First-principles data

r2SCAN+U run on Zn2FeCr3O8 (space group R-3m), at 600 K finished: median free path (heat carriers) = 94 nm, median speed (heat carriers) = 3.8 km/s, median lifetime (heat carriers) = 19 ps
r2SCAN+rVV10 run on P63/mmc Ti3Al(10-10) on I4/mmm Bi2O2Se(112) (remark: this method failed a lab check: work of separation) finished: work of separation = 3.55 J/m²
DFT-HSE06 run on CaSrBaSeO6 (space group F-43m) finished: calculated least direct gap = 4.47 eV, calculated band gap with spin-orbit coupling = 4.46 eV
r2SCAN+rVV10 run on InYbCs2I6 (space group Fm-3m) finished: mean Bader basin volume (Cs) = 45.7 Å³, mean Bader basin volume (Yb) = 16.6 Å³, mean Bader basin volume (In) = 23.4 Å³, mean Bader basin volume (I) = 54.2 Å³
DFT-HSE06 run on Pb13Rh4Eu3 (space group Pm-3n) finished: calculated band gap = 0.00 eV
r2SCAN+rVV10 shifted to the HSE06 gap run on TiUK2Se4 (space group P2/m) finished: calculated onset above band gap = 0.04 eV, onset of direct absorption at 10 per μm = 1.52 eV, direct absorption at 589 nm = 24 per μm, efficiency of an ideal solar cell 0.5 μm thick by direct absorption = 31.3 %
r2SCAN+rVV10 run on ErHoNCl3 (space group C2/m) (remark: 4f levels left out) finished: energy above hull = 1 meV/atom, density = 5.81 g/cm³
SevenNet-l3i5 (machine-learned potential) run on Zn4MgSe5 (space group I-4) finished: lowest optical phonon at the zone centre (negative if imaginary) = 68.20 cm⁻¹
DFT-PBEsol run on HgCd3O4 (space group Pm-3m) finished: density of states within about 0.4 eV of the Fermi level = 0.108 states/eV per atom, highest zone-centre vibration of the computed cell = 361.7 cm⁻¹, energy of mixing from CdO and HgO in the Fm-3m structure = 3.602 meV/atom
r2SCAN+rVV10 run on Bi3Sb2 (space group Cm) finished: elastic constant (C11) = 89.2 GPa, elastic constant (C12) = 25.9 GPa, elastic constant (C13) = 23.7 GPa, elastic constant (C22) = 88.5 GPa, elastic constant (C23) = 24.0 GPa, elastic constant (C33) = 36.7 GPa
DFT-r2SCAN run on GaInS2 (space group I4/mcm) finished: energy of formation = -0.74 eV/atom
r2SCAN+rVV10 run on CrMn2Se6 (space group C2/m) finished: electrons per atom (filled shells, Mn 3d) = 5.3, band centre from the Fermi level (filled shells, Mn 3d) = -3.42 eV, electrons per atom (filled shells, Cr 3d) = 4.8, band centre from the Fermi level (filled shells, Cr 3d) = -2.07 eV, electrons per atom (filled shells, Se 4p) = 4.5, band centre from the Fermi level (filled shells, Se 4p) = -2.92 eV